Computed values

Compound; Symmetry; Functional; Remark; Result
orthorhombic KC; Immm, orthorhombic; PBE+D3; -; unit cell volume (Z = 4) 207.9 Å³
MnFe2InO4(OH)4; P21; r²SCAN; -; "unit cell volume 279.0 Å³; number of atoms in the cell 32; volume per atom 8.720 Å³"
Au2IrWSe6; P21/m; r²SCAN+rVV10; -; unit cell volume (Z = 8) 1750 Å³
orthorhombic EuAlB3O7; Cmme, orthorhombic; r²SCAN; -; "unit cell volume (48 atoms) 423.4 Å³; volume per atom 8.820 Å³"
tetragonal Ba2NbS4; I4/mmm, tetragonal; r²SCAN; -; "unit cell volume 368.1 Å³; number of formula units Z 2"
Na2Ga2TeSe3; C2; SevenNet-0 (machine-learned potential); -; "unit cell volume 462.8 Å³; number of atoms in the cell 16; volume per atom 28.93 Å³"
rhombohedral InGaAl2P4; R3m, rhombohedral; GFN1-xTB (tight binding); -; "unit cell volume (hexagonal axes) 545.6 Å³; number of formula units Z 3; volume per atom 22.73 Å³"
monoclinic CaSnI4; C2/m, monoclinic; HSE06+D3; -; "unit cell volume 462.5 Å³; number of formula units Z 2"
ErVO4; I41/amd; r²SCAN0; -; unit cell volume (Z = 4) 305.8 Å³
hexagonal CuNbMo2Se6; P63/mcm, hexagonal; r²SCAN+rVV10; -; "unit cell volume 385.4 Å³; number of atoms in the cell 20; volume per atom 19.27 Å³"
antifluorite Mg2Pb; -; r²SCAN; -; unit cell volume (Z = 4) 318.4 Å³
rhombohedral NaIF6; R-3, rhombohedral; GGA-PBEsol; doubtful; unit cell volume (hexagonal axes, Z = 3) 420.8 Å³
tetragonal LuKF4; P4/mmm, tetragonal; DFT-LDA; -; "unit cell volume 82.55 Å³; number of atoms in the cell 6"
hexagonal AlCu; P-6m2, hexagonal; SevenNet-l3i5 (machine-learned potential); -; unit cell volume (2 atoms) 26.95 Å³
cubic Hf4Ir7Ga6; Im-3m, cubic; r²SCAN; -; "unit cell volume (34 atoms) 540.6 Å³; volume per atom 15.90 Å³"
hexagonal CaCeSi4; P6/mmm, hexagonal; r²SCAN; -; "unit cell volume 119.2 Å³; number of formula units Z 1; volume per atom 19.86 Å³"